First-principles data

hexagonal SrNiO3 (P63/mmc), Sr 3d5/2 core level by r2SCAN+U -> core-level binding energy referenced to the VBM 131.95 eV
ZnBeSi2N4 (I-4), Li on Be's site by HSE06 (remark: further charges may be stable) -> (0/−) thermodynamic transition level above the valence band edge 0.66 eV, (0/−) thermodynamic transition level below the conduction band edge 4.13 eV
tetragonal Ga2AlSb3 (I-4m2, #119), O-for-Sb substitution (OSb), 4f site at (0, 0.5, 0.58) by r2SCAN+rVV10 with HSE06 band edges -> unpaired-electron count n_unp at a net charge of +1 0.00, unpaired-electron count n_unp at a net charge of 0 1, unpaired-electron count n_unp at a net charge of -1 0.00, unpaired-electron count n_unp at a net charge of -2 1, unpaired-electron count n_unp at a net charge of -3 0.00
Al2TeS2 (I41md), (110) surface by r2SCAN (remark: on (110), N next to Al, H to S) -> E_FS(NH3 dissociation, adjacent fragments, r²SCAN) -1.00 eV